{"compound": "NiGe(001) (Pnma) on a CoSn(10-10) (P6/mmm) substrate", "method": "r2SCAN+rVV10", "work of separation [J/m²]": 2.82, "shortest distance across [Å]": 2.18, "contact potential [eV]": 0.28}
{"compound": "PtCoO2(0001) (R-3m) on a CaF2(111) (Fm-3m) substrate", "method": "r2SCAN+rVV10", "remark": "this method failed a lab check: work of separation", "work of separation [J/m²]": 1.14}
{"compound": "FeRh(111) (Pm-3m) on a Ge2Sb2Te5(0001) (P-3m1) substrate", "method": "r2SCAN+rVV10", "remark": "this method failed a lab check: work of separation", "work of separation [J/m²]": 1.89}
{"compound": "ScB2(0001) (P6/mmm) on a B13C2(0001) (R-3m) substrate", "method": "r2SCAN+rVV10", "work of separation [J/m²]": 4.82, "shortest distance across [Å]": 2.30, "contact potential [eV]": -1.13}